Simulation summary

Task: estimate the r2SCAN+rVV10 result for K5CuSb2 (#166).
Answer: total magnetic moment per formula unit 0.00 Bohr magnetons

Q: What does r2SCAN+U give for NiV2Cl6 (#148) (remark: the magnetic order is undecided)?
A: The total magnetic moment per formula unit is 1.00 Bohr magnetons.

Task: estimate the DFT (r2SCAN) result for KCeNi2As2 (#164).
Answer: total magnetic moment per formula unit 0.00 Bohr magnetons

Task: estimate the DFT (LDA) result for Sm2YCdZn4 (#166) (remark: another spin order may be lower).
Answer: total magnetic moment per formula unit 11.98 Bohr magnetons